Computed values

r2SCAN+rVV10 predicts that amorphous Si79Al21 oxynitride with 51% N (remark: a learned potential made the glass) has a vibrational entropy S_vib at 300 K of 1.38 k_B per atom and an energy of zero-point motion of 106 meV atom⁻¹.

r2SCAN+rVV10 gives amorphous Ga59Sn41 oxide (remark: a learned potential made the glass) a vibrational entropy S_vib at 300 K of 2.31 k_B per atom and an energy of zero-point motion of 70.4 meV atom⁻¹.

r2SCAN+rVV10 gives a-Sb43Ag7Se50 (remark: a learned potential made the glass) a vibrational entropy S_vib at 300 K of 5.56 k_B per atom and an energy of zero-point motion of 20.8 meV atom⁻¹.

r2SCAN+rVV10 gives amorphous 50Al2O3-31.8Sc2O3-18.2SiO2 (mol%) (remark: a learned potential made the glass) a vibrational entropy S_vib at 300 K of 1.77 k_B per atom and an energy of zero-point motion of 85.4 meV atom⁻¹.

r2SCAN+rVV10 predicts that amorphous 58.9Al2O3-28P2O5-13.1SiO2 (mol%) (remark: a learned potential made the glass) has a vibrational entropy S_vib at 300 K of 1.62 k_B per atom and an energy of zero-point motion of 99.2 meV atom⁻¹.

r2SCAN meta-GGA gives Ni50B30W20 amorphous alloy (remark: a learned potential made the glass) a vibrational entropy S_vib at 300 K of 2.98 k_B per atom and an energy of zero-point motion of 52.8 meV atom⁻¹.

r2SCAN+rVV10 gives amorphous 78In2O3-22Ga2O3 (mol%) (remark: a learned potential made the glass) a vibrational entropy S_vib at 300 K of 2.63 k_B per atom and an energy of zero-point motion of 62.0 meV atom⁻¹.

r2SCAN+rVV10 predicts that amorphous Ti80Nb14Pb6 oxide (remark: a learned potential made the glass) has a vibrational entropy S_vib at 300 K of 2.16 k_B per atom and an energy of zero-point motion of 72.8 meV atom⁻¹.

r2SCAN+rVV10 gives amorphous 77.3ZrO2-22.7Al2O3 (mol%) (remark: a learned potential made the glass) a vibrational entropy S_vib at 300 K of 2.03 k_B per atom and an energy of zero-point motion of 75.9 meV atom⁻¹.

r2SCAN+rVV10 predicts that amorphous Si42Al23Mg23Sr12 oxynitride with 44% N (remark: a learned potential made the glass) has a vibrational entropy S_vib at 300 K of 1.74 k_B per atom and an energy of zero-point motion of 91.6 meV atom⁻¹.

r2SCAN+rVV10 gives amorphous 11.1Ta2O5-88.9TeO2 (mol%) (remark: a learned potential made the glass) a vibrational entropy S_vib at 300 K of 2.80 k_B per atom and an energy of zero-point motion of 63.5 meV atom⁻¹.

r2SCAN+rVV10 gives amorphous 67.5HfO2-22.5Al2O3-9.9La2O3 (mol%) (remark: a learned potential made the glass) a vibrational entropy S_vib at 300 K of 2.27 k_B per atom and an energy of zero-point motion of 72.2 meV atom⁻¹.

r2SCAN+rVV10 gives a-Al42.86O42.86N14.29 (remark: a learned potential made the glass) a vibrational entropy S_vib at 300 K of 1.50 k_B per atom and an energy of zero-point motion of 92.4 meV atom⁻¹.

r2SCAN+rVV10 predicts that amorphous Hf77Si15Zr8 oxynitride with 42% N (remark: a learned potential made the glass) has a vibrational entropy S_vib at 300 K of 2.36 k_B per atom and an energy of zero-point motion of 73.4 meV atom⁻¹.

r2SCAN+rVV10 predicts that a-Al0.5Ca0.34B0.16O0.693N0.425 (remark: a learned potential made the glass) has a vibrational entropy S_vib at 300 K of 1.90 k_B per atom and an energy of zero-point motion of 87.9 meV atom⁻¹.

r2SCAN+rVV10 predicts that a-Sb16Se50Te34 (remark: a learned potential made the glass) has a vibrational entropy S_vib at 300 K of 5.71 k_B per atom and an energy of zero-point motion of 19.9 meV atom⁻¹.

r2SCAN+rVV10 gives a-C64Si19B17 (mass density 2.982 g cm⁻³) (remark: a learned potential made the glass) a vibrational entropy S_vib at 300 K of 0.876 k_B per atom and an energy of zero-point motion of 134 meV atom⁻¹.

r2SCAN+rVV10 predicts that amorphous 57.1TiO2-14.9Ta2O5-23.8GeO2-4.2Nb2O5 (mol%) (remark: a learned potential made the glass) has a vibrational entropy S_vib at 300 K of 2.21 k_B per atom and an energy of zero-point motion of 75.0 meV atom⁻¹.

r2SCAN+rVV10 gives amorphous Sn50In25Zn25 oxide (remark: a learned potential made the glass) a vibrational entropy S_vib at 300 K of 2.57 k_B per atom and an energy of zero-point motion of 64.1 meV atom⁻¹.

r2SCAN+rVV10 predicts that amorphous 32.5Y2O3-39.7ZrO2-27.8HfO2 (mol%) (remark: a learned potential made the glass) has a vibrational entropy S_vib at 300 K of 2.48 k_B per atom and an energy of zero-point motion of 63.5 meV atom⁻¹.

r2SCAN meta-GGA predicts that Ta65Ni35 amorphous alloy (remark: a learned potential made the glass) has a vibrational entropy S_vib at 300 K of 4.49 k_B per atom and an energy of zero-point motion of 27.1 meV atom⁻¹.

r2SCAN meta-GGA gives Ta80Ni20 amorphous alloy (remark: a learned potential made the glass; some cells are partly ordered) a vibrational entropy S_vib at 300 K of 4.67 k_B per atom and an energy of zero-point motion of 25.2 meV atom⁻¹.

r2SCAN+rVV10 gives a-Si0.6Mg0.4O0.625N0.65 (remark: a learned potential made the glass) a vibrational entropy S_vib at 300 K of 1.56 k_B per atom and an energy of zero-point motion of 97.1 meV atom⁻¹.

r2SCAN+rVV10 gives amorphous Nb73Bi27 oxide (remark: a learned potential made the glass) a vibrational entropy S_vib at 300 K of 2.62 k_B per atom and an energy of zero-point motion of 66.8 meV atom⁻¹.